{"formula": "SrBrCl", "sg": "Pnma, #62", "xc": "DFT-r2SCAN", "cell volume V (12 atoms) [Å³]": 331.8}
{"formula": "Ca23Ge4SbO32", "sg": "Amm2, #38", "xc": "DFT-HSE06", "conventional cell volume (Z = 2) [Å³]": 1676}
{"formula": "NaCl3 (sodium trichloride)", "sg": "Pm-3n, #223", "xc": "DFT-r2SCAN", "unit cell volume (8 atoms) [Å³]": 162.8}
{"formula": "Cu3Zn", "sg": "P-6m2, #187", "xc": "DFT-r2SCAN", "unit cell volume [Å³]": 47.83, "number of atoms in the cell": 4}
{"formula": "Sr2Ca2Pb2P2BiSb", "sg": "Cm", "xc": "CAM-B3LYP+SOC", "remark": "doubtful: it relaxed to a cell whose proportions differ from the given one's by over 8%", "cell volume V [Å³]": 661.4, "number of atoms in the cell": 20}
{"formula": "Li2SrTiO4", "sg": "I-42m, #121", "xc": "DFT-HSE06", "unit-cell volume (Z = 2) [Å³]": 192.9, "volume per atom [Å³]": 12.05}
{"formula": "Ge5SiC4", "sg": "Cm", "xc": "PET-MAD-S 1.6 (machine-learned potential)", "unit cell volume [Å³]": 279.7, "number of formula units Z": 2}
{"formula": "Mo2B (dimolybdenum boride)", "sg": "P-31m, #162", "xc": "SevenNet-l3i5 (machine-learned potential)", "unit cell volume (Z = 3) [Å³]": 116.8}
{"formula": "Cs3BiO3", "sg": "P213, #198", "xc": "HSEsol", "unit-cell volume [Å³]": 764.1, "number of formula units Z": 4}
{"formula": "B2 YRh", "xc": "DFT-r2SCAN", "cell volume (2 atoms) [Å³]": 39.92}
{"formula": "CaMgTi2O6", "sg": "Imm2, #44", "xc": "SevenNet-0 (machine-learned potential)", "unit cell volume (Z = 2) [Å³]": 219.1}
{"formula": "FeCo9", "sg": "Amm2, #38", "xc": "PET-OMat-S (machine-learned potential)", "unit-cell volume (Z = 2) [Å³]": 215.3}